First-principles data

## skutterudite PrFe4Sb12
DFT (r2SCAN) results
stiffness coefficient c11: 183 GPa
stiffness coefficient c12: 22.9 GPa
stiffness coefficient c44: 50.0 GPa

## NiPt5Se12 (C2/m)
r2SCAN+rVV10 results
stiffness coefficient c11: 157 GPa
stiffness coefficient c12: 55.2 GPa
stiffness coefficient c13: 22.6 GPa
stiffness coefficient c22: 158 GPa
stiffness coefficient c23: 23.6 GPa
stiffness coefficient c33: 29.8 GPa